First-principles data

* orthorhombic Rh2Cu3Ni3 in Pmmm, orthorhombic, m/n superlattice, m = 1, n = 1: PBEsol+DMFT electronic specific heat coefficient Cel/T 43.264 mJ/(mol K²)
* orthorhombic Ni5Si in Pmmn, orthorhombic, (001) surface plane, thickness t = 9.8 Å: PBEsol+DMFT electronic specific heat coefficient Cel/T 35.526 mJ/(mol K²)
* TiAuAl2 in P4/mmm: PBEsol+DMFT electronic specific heat coefficient Cel/T 5.312 mJ/(mol K²)
* TiTa3V2N6 in R32: PBEsol+DMFT electronic specific heat coefficient Cel/T 13.42 mJ/(mol K²)
* ScTiIrNi in F-43m, (110) surface, 10.9 Å film: PBEsol+DMFT electronic specific heat coefficient Cel/T 9.016 mJ/(mol K²)
* orthorhombic NbGeO4 in Cmmm, orthorhombic, m/n superlattice, m = 1, n = 1: PBEsol+DMFT electronic specific heat coefficient Cel/T 5.214 mJ/(mol K²)
* tetragonal NiHfAs2 in P4/nmm, tetragonal: PBEsol+DMFT electronic specific heat coefficient Cel/T 3.192 mJ/(mol K²)
* tetragonal V2Mn3Al in P4/mmm, tetragonal: PBEsol+DMFT electronic specific heat coefficient Cel/T 42.288 mJ/(mol K²)
* TiAu2Al, (110)-oriented film, ~9 Å thick: PBEsol+DMFT electronic specific heat coefficient Cel/T 23.280 mJ/(mol K²)
* cubic RbTcF6 in Fm-3m, cubic: PBEsol+DMFT (remark: doubtful: the run may have ended in a false, metastable or unconverged electronic or spin state) electronic specific heat coefficient Cel/T 453.60 mJ/(mol K²)
* VFeRhPt in Pmmm, +1% uniaxial strain along [001], other dimensions held: PBEsol+DMFT electronic specific heat coefficient Cel/T 36.364 mJ/(mol K²)
* Pt3MoSe2Te6 in P3m1: PBEsol+DMFT electronic specific heat coefficient Cel/T 11.12 mJ/(mol K²)